Simulation summary

[DFT-r2SCAN] ZrAu5 in P-62m: states at the Fermi level = 0.64 per eV per atom
[DFT-r2SCAN] Sc4Ni2Ru in R-3m: nearest neighbours (Sc–Ni) = 2.69 Å, nearest neighbours (Sc–Ru) = 2.72 Å
[DFT-r2SCAN] MnNiAl12 in Amm2: plasma frequency = 2.83 eV, rms Fermi velocity = 3.62 ×10⁵ m/s, resistivity times mean free path = 24.6 ×10⁻¹⁶ Ω m², lowest plasma frequency = 2.65 eV, highest plasma frequency = 3.06 eV, resistivity times mean free path along best axis = 23.4 ×10⁻¹⁶ Ω m²
[DFT-r2SCAN] CaB2TeO6 in R-3: energy above hull = 116 meV/atom, cohesive energy = 5.65 eV/atom, density = 4.02 g/cm³, formation energy with spin-orbit coupling = -2.260 eV/atom
[DFT-r2SCAN] Zr8Sn (1 0 0) in I4/mmm, terminated by 3 Zr, with 3 Zr beneath: work function = 3.10 eV
[DFT-r2SCAN] Mg4PdCu2 in R-3m: width of hyperbolic range = 0.00 eV, mean interband ε2 from 800 to 2500 nm = 39
[r²SCAN and r²SCAN+rVV10] GeNF in Cmc2_1 (remark: signs depend on the cell's orientation): Pockels coefficient (r13) = 2.54 pm/V, Pockels coefficient (r51) = 2.45 pm/V, Pockels coefficient (r33) = 1.88 pm/V, Pockels coefficient (r23) = 0.81 pm/V, Pockels coefficient (r42) = -0.11 pm/V
[r²SCAN+U] NiRhF4 in P-1: nearest neighbours (Ni–F) = 1.92 Å, nearest neighbours (Rh–F) = 1.94 Å